Task: estimate the r2SCAN+rVV10 result for Bi2SbTe3 [P-3m1].
Answer: net magnetic moment 0.00 μB/formula unit

Q: What does r2SCAN give for Ni9Sn [Cmmm] (remark: the magnetic order is undecided)?
A: The net magnetic moment is 4.66 μB/formula unit.

Task: estimate the HSE06 result for KAlTe2 [I4/mcm].
Answer: net magnetic moment 0.00 μB/formula unit

Task: estimate the HSE06 result for BaCaTi2N4 [P4mm].
Answer: net magnetic moment 0.00 μB/formula unit

Q: What does r2SCAN+rVV10 give for AgCa2YSe4 [Cmmm]?
A: The net magnetic moment is 0.00 μB/formula unit.

Q: What does r2SCANh give for KCu2NbSe4 [Ama2]?
A: The net magnetic moment is 0.00 μB/formula unit.

Task: estimate the r2SCAN result for TlCuHfS3 [Cmcm].
Answer: net magnetic moment 0.00 μB/formula unit

Task: estimate the HSE06 result for Zn4GaAl5S12 [P3m1].
Answer: net magnetic moment 0.00 μB/formula unit

Q: What does r2SCAN give for TiTa3Mn8 [P3m1]?
A: The net magnetic moment is 0.00 μB/formula unit.

Q: What does r2SCAN+U give for ZnMn2O4 [I41/amd]?
A: The net magnetic moment is 0.00 μB/formula unit.

Task: estimate the r2SCAN+rVV10 result for PtSnTe [Pca2_1].
Answer: net magnetic moment 0.00 μB/formula unit

Task: estimate the r2SCAN result for Ba2BiAlO6 [Fm-3m].
Answer: net magnetic moment 0.00 μB/formula unit

Task: estimate the r2SCAN+U result for Ba3MgW2O9 [C2].
Answer: net magnetic moment 0.00 μB/formula unit

Q: What does HSE06 give for Rb3Cr3Se5S [Cm] (remark: another spin order may be lower)?
A: The net magnetic moment is 9.0 μB/formula unit.

Task: estimate the r2SCAN result for CrGaNbVO8 [Cm] (remark: another spin order may be lower).
Answer: net magnetic moment 3.0 μB/formula unit

Task: estimate the LDA (VWN) result for RePtS3Se [P3m1] (remark: another spin order may be lower).
Answer: net magnetic moment 0.79 μB/formula unit

Q: What does r2SCAN give for Na5CuP2 [P63/mmc]?
A: The net magnetic moment is 0.00 μB/formula unit.

Task: estimate the r2SCAN+rVV10 result for Li3Ba2BiTe3 [Pmm2].
Answer: net magnetic moment 0.00 μB/formula unit

Task: estimate the PBE result for DyPdPtIn [P4/nmm] (remark: 4f moments left out).
Answer: net magnetic moment 0.00 μB/formula unit

Task: estimate the r2SCAN result for Rb2MgBeF6 [Fm-3m].
Answer: net magnetic moment 0.00 μB/formula unit

Q: What does r2SCAN give for Ir3Pt [R-3m]?
A: The net magnetic moment is 0.00 μB/formula unit.

Q: What does r2SCAN give for Zr12As13 [P-3m1]?
A: The net magnetic moment is 0.00 μB/formula unit.

Task: estimate the PBE result for La2TiMnS6 [Fm-3m] (remark: another spin order may be lower).
Answer: net magnetic moment 2.71 μB/formula unit

Q: What does rVV10 give for PbRu2SnO6 [P4/mmm] (remark: doubtful; another spin order may be lower)?
A: The net magnetic moment is 3.48 μB/formula unit.

Task: estimate the r2SCAN+rVV10 result for Li6PbBi [P4/mmm].
Answer: net magnetic moment 0.00 μB/formula unit

Q: What does r2SCAN give for Ni5Ge [Cmme]?
A: The net magnetic moment is 0.00 μB/formula unit.

Q: What does r2SCANh give for Y(IO3)2Cl [R-3m]?
A: The net magnetic moment is 0.00 μB/formula unit.

Q: What does r2SCAN give for Ti2CuGa [P4/mmm]?
A: The net magnetic moment is 1.79 μB/formula unit.

Q: What does LDA give for Pt2Ni [I4/mmm]?
A: The net magnetic moment is 0.79 μB/formula unit.

Q: What does r2SCAN+U give for Cu8CoMn7O16 [P-1] (remark: the magnetic order is undecided)?
A: The net magnetic moment is 30.00 μB/formula unit.

Q: What does B3LYP give for NaNbO3 (sodium metaniobate) [R-3c]?
A: The net magnetic moment is 0.00 μB/formula unit.

Task: estimate the r2SCAN result for CsCl-type CuZr (remark: doubtful).
Answer: net magnetic moment 0.77 μB/formula unit